Compound & Symmetry & Functional & Result \\
\hline
MgCr2Ir3 & P4/mmm, no. 123 & r2SCAN & unit cell volume 84.48 Å³; number of atoms in the cell 6 \\
NbSiC2 & R3m, no. 160 & PBEsol & conventional cell volume (hexagonal axes, Z = 3) 145.7 Å³ \\
Y3Au2Ag3 & P-62m, no. 189 & PBEsol & unit cell volume 174.8 Å³; number of atoms in the cell 8; volume per atom 21.85 Å³ \\
Y4Ni4In & C2/m & r2SCAN & cell volume V 362.2 Å³; number of formula units Z 2 \\
Cs2SrMg2S4 & C2/m & PBEsol+D3(BJ) & cell volume V (Z = 2) 493.6 Å³; volume per atom 27.42 Å³ \\
CuAu-I ordered InGaAs2 & P-4m2, no. 115 & PBEsol & volume of the conventional unit cell 102.0 Å³; number of atoms in the cell 4 \\
Cu6MgS6 & R-3m, no. 166 & r2SCAN & unit cell volume (hexagonal axes) 643.9 Å³; number of atoms in the cell 39 \\
K6OSe2 & P-3m1, no. 164 & r2SCAN & unit cell volume (Z = 1) 257.7 Å³ \\
HoFe3Tl2 & P6/mmm, no. 191 & PBE & unit cell volume 338.6 Å³; number of atoms in the cell 18 \\
GeSi4 & C2/m, no. 12 & LDA & unit cell volume 399.2 Å³; number of formula units Z 4 \\
W3Ta4Mo5 & Imm2, no. 44 & r2SCAN & volume of the unit cell (24 atoms) 392.6 Å³ \\
MnRu3Ir2 & P2/m, no. 10 & PET-OMat-S (machine-learned potential) & conventional cell volume (6 atoms) 82.10 Å³ \\
Ca2Mg12Au7 & P-6, no. 174 & r2SCAN & conventional cell volume 440.2 Å³; number of atoms in the cell 21; volume per atom 20.96 Å³ \\
B3Sb2P & Cmc21, no. 36 & r2SCAN & volume of the conventional unit cell (24 atoms) 374.9 Å³ \\
L21 TiCu2Al & - & SevenNet-l3i5 (machine-learned potential) & cell volume (Z = 4) 218.4 Å³; volume per atom 13.65 Å³ \\
Cd2Hg2SeTe3 & Pmm2, no. 25 & PBEsol & unit cell volume 262.4 Å³; number of formula units Z 1; volume per atom 32.79 Å³ \\